compound & symmetry & theory & result \\
\hline
orthorhombic Al8AsPS4 & Amm2, orthorhombic & DFT-r2SCAN & volume of the unit cell 573.2 Å³; number of atoms in the cell 28; volume per atom 20.47 Å³ \\
orthorhombic Fe3Co4Ni & Amm2, orthorhombic & EAM (force field) & volume of the unit cell 179.4 Å³; number of formula units Z 2; volume per atom 11.21 Å³ \\
hexagonal Hf6SnBi2 & P-62m, hexagonal & DFT-r2SCAN & volume of the unit cell 205.1 Å³; number of atoms in the cell 9 \\
orthorhombic CsKMgBr2Cl2 & Pmc21, orthorhombic & DFT-r2SCAN & volume of the unit cell 884.5 Å³; number of atoms in the cell 28 \\